optB86b-vdW gives SbICl₆ (space group C2/m) a cell volume V (Z = 2) of 500.0 Å³. r²SCAN+D3(BJ)-ATM predicts that K₂MgSiS₄ (space group I4̄2m) has a unit cell volume (16 atoms) of 366.9 Å³. DFT (r2SCAN) predicts that TaPd₄In (space group C2/m) has a cell volume V of 192.6 Å³, a number of formula units Z of 2 and a volume per atom of 16.05 Å³. DFT (r2SCAN) predicts that Si₃B₁₁ (space group Cm) has a cell volume V (Z = 2) of 275.5 Å³. DFT (r2SCAN) gives KNa₄Cl₅ (space group I4/m) a cell volume of 480.0 Å³ and a number of formula units Z of 2. MS1 predicts that NbAl (space group Cmmm) has a volume of the conventional unit cell (4 atoms) of 66.65 Å³. DFT (r2SCAN) predicts that Zr₂Ta₃C₅ (space group I4/mmm) has a unit cell volume of 237.1 Å³ and a number of atoms in the cell of 20. hybrid DFT (HSE06) predicts that Sr₁₆AcBi₇Sc₇PaO₄₈ (space group P1̄) has a volume of the conventional unit cell (Z = 1) of 1130 Å³ and a volume per atom of 14.13 Å³. DFT (r2SCAN) gives HfSn₂SiO₈ (space group Pm) a volume of the unit cell of 133.3 Å³ and a number of formula units Z of 1. AM05 gives Li₂AuGe (space group F4̄3m) a volume of the unit cell (Z = 4) of 235.5 Å³. SevenNet-l3i5 (machine-learned potential) gives MgSi (space group P1̄) a unit cell volume (12 atoms) of 226.9 Å³. non-SCC DFTB (tight binding) gives SiO2 (space group Ima2) a unit cell volume (Z = 8) of 402.5 Å³. DFT (PBEsol) predicts that IrRh2Ni5 (space group I4/mmm) has a unit-cell volume of 188.2 Å³, a number of atoms in the cell of 16 and a volume per atom of 11.76 Å³. DFT (PBEsol) predicts that La₃FeAl₂O₉ (space group P4/mmm) has a volume of the conventional unit cell of 162.3 Å³ and a number of atoms in the cell of 15. SevenNet-0 (machine-learned potential) predicts that ScInAl₂As₄ (space group I4/mmm) has a cell volume of 331.2 Å³, a number of formula units Z of 2 and a volume per atom of 20.70 Å³. revPBE+D3 predicts that W₅B₂₁ (space group P6₃/m) has a cell volume of 432.6 Å³, a number of atoms in the cell of 52 and a volume per atom of 8.320 Å³.